PbCd6O8 [Fm-3m, cubic]; r2SCAN; cell volume: 836.4 Å³; number of formula units Z: 4
Pb4CrBi3O13 [R3m]; PBE+U; cell volume (hexagonal axes): 990.4 Å³; number of formula units Z: 3; volume per atom: 15.72 Å³
HO [P4_12_12, tetragonal]; rev-vdW-DF2; cell volume: 120.1 Å³; number of atoms in the cell: 16; volume per atom: 7.506 Å³
Au2Nb4N3 [R-3m]; revTPSS; cell volume (hexagonal axes): 351.3 Å³; number of formula units Z: 3
Ca3Ga2P4 [C2/c, monoclinic]; r2SCAN; cell volume: 802.1 Å³; number of atoms in the cell: 36; volume per atom: 22.28 Å³
YPd2Be3 [Cmmm, orthorhombic]; r2SCAN; cell volume: 164.5 Å³; number of formula units Z: 2; volume per atom: 13.71 Å³
molybdenum monoarsenide (MoAs) [P-6m2, hexagonal]; PBEsol; cell volume: 31.70 Å³; number of atoms in the cell: 2
KCu4S4 [Cmmm, orthorhombic]; r²SCAN+rVV10; cell volume (Z = 2): 366.1 Å³
ordered In0.875Al0.125P [F-43m, cubic]; HSE06; cell volume (64 atoms): 1598 Å³; volume per atom: 24.97 Å³
Zn2In3MnS8 [R-3m, rhombohedral]; PET-OMat-S (machine-learned potential); cell volume (hexagonal axes): 891.9 Å³; number of formula units Z: 3
post-perovskite CaPtO3; BLYP; cell volume: 244.6 Å³; number of atoms in the cell: 20
jacutingaite-type HgPd2Se3; r2SCAN; cell volume (12 atoms): 254.3 Å³
K2Cu3PdF12 [C2, monoclinic]; r2SCAN; cell volume: 551.2 Å³; number of formula units Z: 2
Ba2TbSbO6 [Fm-3m]; PBEsol; cell volume (Z = 4): 599.3 Å³
ScNbP2 [Pmc21]; r2SCAN; cell volume: 128.4 Å³; number of atoms in the cell: 8
Ta6GeSi [Pm-3, cubic]; MACE-MPA-0 (machine-learned potential); cell volume: 131.4 Å³; number of formula units Z: 1; volume per atom: 16.43 Å³
orthorhombic niobium oxyphosphate; r2SCAN; cell volume: 409.6 Å³; number of atoms in the cell: 28
Sr3Pt5Al6 [Pmmn]; r2SCAN; cell volume: 577.4 Å³; number of atoms in the cell: 28
Ga4AlP3Sb2 [Imm2]; PET-MAD-S 1.6 (machine-learned potential); cell volume: 470.1 Å³; number of formula units Z: 2
Hf2CAl [Imm2]; MACE-MPA-0 (machine-learned potential); cell volume: 124.8 Å³; number of atoms in the cell: 8; volume per atom: 15.60 Å³
Ca2Ag2ZrSe4S [Cm, monoclinic]; HSE06; cell volume: 472.2 Å³; number of atoms in the cell: 20
Li5HBr3F [Cm]; HSE06; cell volume (20 atoms): 384.6 Å³
rocksalt scandium nitride; LAK; cell volume: 92.96 Å³; number of formula units Z: 4; volume per atom: 11.62 Å³
KCuF4 [I4/mcm]; r2SCAN; cell volume: 366.7 Å³; number of atoms in the cell: 24; volume per atom: 15.28 Å³